## HfTiVN3 [I4mm]
MACE-MPA-0 (machine-learned potential) results
unit cell volume (12 atoms): 122.9 Å³
volume per atom: 10.24 Å³